Computed values

Formula; Symmetry; Functional; Remark; Result
HfCu2P2; P-3m1; r2SCAN meta-GGA; -; "unit-cell volume 75.80 Å³; number of formula units Z 1"
RbMgSb; P4/nmm; DFT-LDA; -; "volume of the conventional unit cell 188.8 Å³; number of formula units Z 2"
Mg₂Zn₂SnWO₈; C2/m; HSE12; -; unit-cell volume (28 atoms) 317.6 Å³
C₁₄H₁₂O₈S₄; P1̄; rVV10; -; "unit-cell volume 418.9 Å³; number of formula units Z 1; volume per atom 11.02 Å³"
Ga₄AlP₅; Imm2; GGA-PBE; -; "cell volume 417.1 Å³; number of atoms in the cell 20"
Cs₃CdBr₅; I4/mcm; r²SCAN+rVV10; -; "unit cell volume (Z = 4) 1404 Å³; volume per atom 39.00 Å³"
Sb4S3Se3; Pmc21; r²SCAN+D3(BJ); -; "conventional cell volume 514.0 Å³; number of formula units Z 2"
body-centered orthorhombic beryllium dihydride; -; rev-vdW-DF2; -; "conventional cell volume 279.0 Å³; number of atoms in the cell 36"
IrB (iridium monoboride); Cmcm; vdW-DF-cx; -; "volume of the conventional unit cell 82.85 Å³; number of atoms in the cell 8; volume per atom 10.36 Å³"
Zr₂HfSe₆; P3̄m1; GGA-PBE; -; "cell volume V 214.1 Å³; number of formula units Z 1"
AlGa₅As₆; P31m; GFN1-xTB (tight binding); -; "volume of the unit cell (12 atoms) 283.4 Å³; volume per atom 23.62 Å³"
oldhamite (calcium monosulfide); -; GGA-PBE; -; "unit-cell volume (Z = 4) 186.7 Å³; volume per atom 23.34 Å³"
CaGeO₂(OH)₂; Cc; r2SCAN meta-GGA; -; "unit cell volume 334.7 Å³; number of formula units Z 4"
HfNbN; Pmn21; HSE06 hybrid DFT; -; "volume of the conventional unit cell 85.10 Å³; number of formula units Z 2"
Mg6ZnS2Se5; R3m; HSE06 hybrid DFT; -; "volume of the unit cell (hexagonal axes) 1043 Å³; number of atoms in the cell 42"
Mn3Pt; Pm-3m; r2SCAN meta-GGA; "not the ground state; doubtful"; "unit-cell volume 60.84 Å³; number of atoms in the cell 4"